First-principles data

Formula	Symmetry	Case	Method	Remark	Result
FeGeS	P21/c, No. 14	-	r²SCAN with spin–orbit coupling	The undoped crystal's own electrons and holes change the coefficient by 10 μV/K or more up to 10¹⁹ per cm³ at 600 K and up to 10²⁰ at 900 K, and the second set's often at heavier doping and lower temperature too. Those values, of which some even have their sign reversed, hang on the gap, and on giving electrons and holes the same relaxation time. r2SCAN usually makes a gap too narrow	equilibrium electron-hole pair density of the undoped crystal at room temperature 9.2e+15 per cm³; equilibrium electron-hole pair density of the undoped crystal at 600 K 4.9e+18 per cm³; equilibrium electron-hole pair density of the undoped crystal at 900 K 5.5e+19 per cm³
Cr3Co	Pm-3n, No. 223	-	LDA	doubtful	enthalpy of formation 0.02 eV per atom
Rb2CuAs	Cmcm, No. 63	-	r²SCAN+rVV10	-	electron mass parallel to the c-axis 0.30 m₀; effective electron mass in the b direction 0.52 m₀; a-axis electron effective mass 0.53 m₀
Ge2O3	R-3	holes	r²SCAN with spin–orbit coupling	-	maximum power factor divided by relaxation time at 600 K with a Seebeck coefficient magnitude of at least 100 μV/K 9.6 ×10¹⁰ W/(m K² s)
NZP-type SrZr4(PO4)6	-	strontium antisite on the zirconium site (SrZr), Wyckoff site 6c, atomic coordinates 0, 0, 0.15	HSE06	further charges may be stable	(-/2-) defect level above the top of the valence band 1.34 eV; (-/2-) defect level below the bottom of the conduction band 5.07 eV
TaP	I41md, No. 109	-	r²SCAN	-	phonon contribution to the Helmholtz free energy (T = 50 K) 48 meV/atom; phonon contribution to the Helmholtz free energy (T = 100 K) 46 meV/atom; phonon contribution to the Helmholtz free energy (T = 200 K) 34 meV/atom; phonon contribution to the Helmholtz free energy (T = 298 K) 13 meV/atom; phonon contribution to the Helmholtz free energy (T = 600 K) -91 meV/atom; phonon contribution to the Helmholtz free energy (T = 1000 K) -287 meV/atom
CuZn	Pnma, No. 62	-	r²SCAN	-	real part ε1 of the complex permittivity for 633 nm light -18; imaginary part of the dielectric constant at a wavelength of 633 nm 4.9
SrSi6N8	Imm2, No. 44	-	r²SCAN	-	phonon contribution to the Helmholtz free energy (T = 50 K) 104 meV/atom; phonon contribution to the Helmholtz free energy (T = 100 K) 103 meV/atom; phonon contribution to the Helmholtz free energy (T = 200 K) 98 meV/atom; phonon contribution to the Helmholtz free energy (T = 298 K) 88 meV/atom; phonon contribution to the Helmholtz free energy (T = 600 K) 29 meV/atom; phonon contribution to the Helmholtz free energy (T = 1000 K) -100 meV/atom